Within DFT-r2SCAN, NiTaB3 (Cmcm) is found to have a formation energy from the elements of -0.52 eV per atom.
K3NbO9As2 (Pnma) was studied in r2SCAN + spin-orbit coupling, where its VB spin splitting equals 0.00 meV, its k-linear spin-splitting coefficient of the valence band equals 0.00 eV Å, its conduction band spin-splitting energy equals 0.00 meV and its spin-splitting coefficient αCB equals 0.00 eV Å.
Pbca ZnSb(001) on Fm-3m KBr(100) was studied in r2SCAN+rVV10, where its W_sep equals 0.18 J/m², its shortest interfacial contact distance equals 2.61 Å and its interfacial dipole energy equals 0.77 eV.
ZrSe2S (P2_1/m) was studied in r2SCAN+rVV10 and r2SCAN, where its mean energy of the longitudinal polar phonons equals 28 meV.
InICl2 (C2/m) was studied in DFT-HSE06, where its computed band gap energy Eg of the free-standing monolayer equals 3.95 eV.
Al2Y5As (I4/mcm) was studied in DFT-r2SCAN, where its optical absorption per unit volume of a small spherical particle in water between 400 and 700 nm equals 20 μm²/μm³ and its optical absorption per unit volume of a small spherical particle in water between 700 and 1350 nm equals 5.3 μm²/μm³.
Hf8Ga4Zn3N8S2Cl4 (P-3) was studied in r2SCAN+rVV10, where its net magnetization equals 0.00 μB/atom.
Fe2YO4 (C2/m) was studied in r2SCAN+U, where its Fermi-level density of states equals 0.16 per eV per atom.
Within DFT-HSE06, antisite S on the Al sublattice (S_Al) in copper aluminum disulfide (P-4m2) is found to have a (0/1-) acceptor level above the valence band of 0.83 eV, a (0/1-) acceptor level below the conduction band of 1.93 eV, a (1-/2-) double acceptor level above the valence band of 1.50 eV, a (1-/2-) double acceptor level below the conduction band of 1.26 eV, a (2-/3-) triple acceptor level above the valence band of 2.32 eV and a (2-/3-) triple acceptor level below the conduction band of 0.43 eV.
amorphous SnO2-Ga2O3-Al2O3-ZnO (molar ratio 61:12.8:9.1:17.1) was studied in r2SCAN+rVV10 (remark: a learned potential made the glass), where its mass per unit volume equals 5.838 g cm⁻³, its Young's modulus equals 135.180 GPa, its average cation coordination number equals 5.239, its mean bond length equals 1.993 Å and its ΔE_form equals -1.980 eV per atom.
K2NpTa3O12 (R-3m) was studied in DFT-r2SCAN, where its K 3p electron count per atom (filled states) equals 6.0, its DOS-weighted average of E − E_VBM over occupied K 3p states equals -12.39 eV, its Np 6d electron count per atom (filled states) equals 1.7, its DOS-weighted average of E − E_VBM over occupied Np 6d states equals -3.72 eV, its Np 5f electron count per atom (filled states) equals 3.5 and its DOS-weighted average of E − E_VBM over occupied Np 5f states equals -2.44 eV.
Mo2FeGaN (P4/mmm) was studied in PET-OMat-S (machine-learned potential), where its volume equals 12.8 Å3/atom.
Sc2Ba3Te2O12 (P-4m2) was studied in DFT-r2SCAN, where its B0 equals 147 GPa.
Within r2SCAN shifted to the HSE06 gap, PdCuKSe5 (P2_1/m) is found to have a refractive index in the long-wavelength limit of 3.00, an optical permittivity ε_opt of 8.97, a n at 589 nm of 4.31, a long-wavelength birefringence of 0.171, an optical anisotropy Δn (589 nm) of 1.155 and a direct absorption onset at α = 1 μm⁻¹ of 1.89 eV.
Tb2Hf2O5S2 (I4/mmm) was studied in DFT-r2SCAN (remark: 4f levels left out), where its distance to the convex hull equals 11 meV atom⁻¹, its crystal density equals 7.49 g cm⁻³ and its energy of formation including the spin-orbit interaction equals -3.401 eV per atom.
Within DFT-HSE06, AuK5PoO2 (P4/mmm) is found to have a computed lowest direct bandgap of 2.54 eV, a computed band gap with SOC of 1.74 eV and a computed Eg^dir (with SOC) of 2.10 eV.